Simulation summary

formula  symmetry  functional  result
Ni3Ba4O9  C2, monoclinic  r2SCAN+U  volume of the unit cell (32 atoms) 457.0 Å³
Au2AsPO8  C2, monoclinic  HSE06  unit cell volume (24 atoms) 366.5 Å³
PdSi  F-43m  PET-OMAD-S (machine-learned potential)  volume of the unit cell 156.0 Å³; number of atoms in the cell 8
SnNi3Te4  R-3m, rhombohedral  r2SCAN+rVV10  volume of the conventional unit cell (hexagonal axes, Z = 3) 510.7 Å³
GaTi3C  Cmcm, orthorhombic  PBEsol  unit cell volume (20 atoms) 275.0 Å³; volume per atom 13.75 Å³
Tl3LiO2  C2/m, monoclinic  r2SCAN  unit cell volume 491.8 Å³; number of atoms in the cell 24
Zr2TaTe6  C2/m  r2SCAN+rVV10  conventional cell volume (Z = 2) 531.9 Å³
Ca2GeS4  Fddd, orthorhombic  PBEsol  volume of the unit cell 1362 Å³; number of atoms in the cell 56